We ran r²SCAN on RbNpO4 (P21/c) and found that its hole mass (along b) is 1.4 m_e, its hole mass (at 2° from the normal to the ab plane) is 2.2 m_e and its hole mass (at 2° from a) is 8.1 m_e.
We ran SCAN+rVV10 on beta-silver(I) selenide and found that its formation energy is -0.08 eV/atom. Experimentally, Ag2Se (P212121) has a formation enthalpy of -9 kcal/mol (298 K).
When Ir11Zn6B5 (Pmm2) is calculated with r²SCAN, the plasma frequency is 4.30 eV, the rms Fermi velocity is 5.92 ×10⁵ m/s, the resistivity times mean free path is 16.9 ×10⁻¹⁶ Ω m², the lowest plasma frequency is 2.87 eV, the highest plasma frequency is 6.22 eV and the resistivity times mean free path along best axis is 8.76 ×10⁻¹⁶ Ω m².
When the rhombohedral MgPdF₆ (0001)/trigonal SrGeTeO₆ (0001) heterojunction is calculated with r2SCAN+rVV10 with HSE06 band edges, the valence offset (film less substrate) is -0.650 eV and the conduction offset (film less substrate) is -1.66 eV.